formula	space group	case	functional	remark	M_tot per cell [μB]	largest single-site spin moment (m_max) [μB]
NaIn2GaI4	P2/m, monoclinic	neutral I-on-Na antisite, supercell of 32 atoms	PBEsol	doubtful	0.495	0.118
CdZn3Se2Te2	P3m1, trigonal	Sb atom occupying a Te lattice site (next to 3 Cd and 1 Zn), 12.5% Sb doping	r2SCAN+D3(BJ)-ATM	doubtful: the moment doesn't fit the electron count, so bands are partly filled on this k-mesh	0.556	0.144
β-V2O5	P2_1/m, monoclinic	Pb atom occupying a vanadium lattice site (4-fold site), 1 in every 8 substituted	r2SCAN+D3(BJ)	-	1	0.694
anatase TiO2	I4_1/amd, tetragonal	P atom occupying an O lattice site, 1 in every 20 substituted	PBEsol	-	1	0.381